Calculated properties

monoclinic CF2OS (P21/c) was studied in HSE06+D3(BJ), where its unit cell volume (20 atoms) equals 331.2 Å³.
Within BEEF-vdW, Cs2AgBiCl6 double perovskite (Fm-3m) is found to have a unit cell volume of 1369 Å³ and a number of atoms in the cell of 40.
zinc-blende GaP (F-43m) was studied in PET-MAD-S 1.6 (machine-learned potential), where its unit cell volume equals 161.7 Å³, its number of formula units Z equals 4 and its volume per atom equals 20.22 Å³.
Within DFT-PBEsol, Li2CdI4 (Cmmm) is found to have a unit cell volume of 419.8 Å³, a number of atoms in the cell of 14 and a volume per atom of 29.98 Å³.